Computed values

| formula | theory | current-weighted electron mean free path at 300 K [nm] | current spin polarisation magnitude abs(P) [%] |
|---|---|---|---|
| tau-manganese aluminum | PBEsol | 11 | 0.0 |